pseudobrookite CoTi2O5 by PBEsol+DMFT at 600 K, paramagnetic -> largest DMFT instantaneous local moment m_inst along the spin quantisation axis 2.87 μ_B, largest screened local moment along one axis from paramagnetic DMFT 2.84 μ_B, Eg (DMFT, paramagnetic) 2.13 eV